| compound | space group | theory | result |
|---|---|---|---|
| Nb10AgAu | C2/m, #12 | DFT (PBEsol) | cell volume V (Z = 2) 414.8 Å³ |
| half-Heusler MnPtSn | F-43m | r2SCAN meta-GGA | cell volume V 239.1 Å³; number of atoms in the cell 12; volume per atom 19.92 Å³ |
| Ti3Nb3GeSi2 | P-62m | HSE06 hybrid DFT | cell volume V (Z = 1) 142.9 Å³; volume per atom 15.88 Å³ |
| Pt2Si3 | P-4c2, #116 | r2SCAN meta-GGA | cell volume V 309.8 Å³; number of atoms in the cell 20; volume per atom 15.49 Å³ |
| Al4Te3Se3 | Cm | MACE-MPA-0 (machine-learned potential) | cell volume V 616.8 Å³; number of atoms in the cell 20; volume per atom 30.84 Å³ |
| CuAgB2S2Se2 | C2, #5 | PET-OMat-S (machine-learned potential) | cell volume V 268.2 Å³; number of atoms in the cell 16 |
| PtAu3 | Pmmm, #47 | EAM (force field) | cell volume V 69.89 Å³; number of formula units Z 1 |
| Ba4CaO5 | I4/m, #87 | DFT (PBEsol) | cell volume V 384.6 Å³; number of formula units Z 2; volume per atom 19.23 Å³ |
| Na2ZnGeO4 | Pmm2, #25 | MACE-MPA-0 (machine-learned potential) | cell volume V (8 atoms) 87.89 Å³ |
| Sr2PdGe2O7 | Cmcm, #63 | r2SCAN meta-GGA | cell volume V 759.4 Å³; number of atoms in the cell 48; volume per atom 15.82 Å³ |
| Li4Ti2SiGeO10 | P-4m2, #115 | DFT (PBEsol) | cell volume V 187.3 Å³; number of formula units Z 1 |
| C30H24CoN4O8 | P-1, #2 | r2SCAN+rVV10 | cell volume V 633.1 Å³; number of formula units Z 1 |
| CsMg4Sb3 | P4/mmm, #123 | DFT-LDA | cell volume V 240.9 Å³; number of formula units Z 1 |
| niobium(III) nitride (NbN) | I41md, #109 | DFT (PBE) | cell volume V (Z = 4) 87.63 Å³ |
| Pd5Sn | R32 | r2SCAN meta-GGA | cell volume V (hexagonal axes, 18 atoms) 281.4 Å³ |
| NiSbTe | P21/c, #14 | r2SCAN meta-GGA | cell volume V (Z = 4) 264.5 Å³ |
| β-cobalt metal | - | vdW-DF2 | cell volume V (4 atoms) 46.77 Å³ |
| SnSiGe2 | I-42d, #122 | DFT (PBE) | cell volume V (16 atoms) 408.9 Å³ |
| MgHfPtZn | P42/mmc | r2SCAN meta-GGA | cell volume V (8 atoms) 136.0 Å³ |
| SrHfO3 | Imma | DFT (PBEsol) | cell volume V (20 atoms) 268.9 Å³ |
| SrCa2NAs | P4/mmm | DFT (PBEsol) | cell volume V 112.3 Å³; number of atoms in the cell 5 |
| AuGeAs2 | I-42d | r2SCAN meta-GGA | cell volume V (Z = 4) 379.7 Å³; volume per atom 23.73 Å³ |
| HfSi2N4 | I-42d, #122 | PET-OMat-S (machine-learned potential) | cell volume V 295.9 Å³; number of atoms in the cell 28 |
| SnSi2S3O3 | P1, #1 | PBE+D3 | cell volume V (9 atoms) 171.1 Å³ |